DFT results

| Crystal | Symmetry | Functional | Result |
|---|---|---|---|
| CrB-type NbB | Cmcm | revPBE+D3 | unit cell volume 87.76 Å³; number of atoms in the cell 8 |
| Sc6InN7 | Immm | DFT-PBE | unit cell volume (28 atoms) 329.1 Å³ |
| trigonal InSiSe<sub>3</sub> | P-31m | vdW-DF3-opt2 | unit cell volume 248.5 Å³; number of atoms in the cell 10 |
| orthorhombic TaHfB<sub>4</sub> | Immm | DFT-r2SCAN | unit cell volume (12 atoms) 113.5 Å³ |
| chalcopyrite-type CuPN<sub>2</sub> | - | DFT-r2SCAN | unit-cell volume 153.3 Å³; number of formula units Z 4 |
| InGa4ScN6 | P3m1 | DFT-PBEsol | unit-cell volume (Z = 1) 150.0 Å³ |
| monoclinic SnGe<sub>2</sub>Si<sub>6</sub>C | Cm | PET-MAD-S 1.6 (machine-learned potential) | volume of the conventional unit cell 394.8 Å³; number of formula units Z 2 |
| rock-salt TaC | - | optB88-vdW | unit cell volume (Z = 4) 89.19 Å³; volume per atom 11.15 Å³ |
| Cu3FeCr8Se16 | P-4m2 | DFT-r2SCAN | unit cell volume (Z = 1) 563.9 Å³ |
| rhombohedral CdLaPS | R-3m | SevenNet-l3i5 (machine-learned potential) | volume of the conventional unit cell (hexagonal axes, Z = 6) 600.9 Å³ |
| monoclinic Lu<sub>2</sub>OS<sub>2</sub> | P2<sub>1</sub>/c | DFT-PBEsol | unit cell volume 353.8 Å³; number of formula units Z 4; volume per atom 17.69 Å³ |
| AuAlSb4O12 | P2/m | PET-MAD-S 1.6 (machine-learned potential) | unit cell volume (18 atoms) 217.3 Å³ |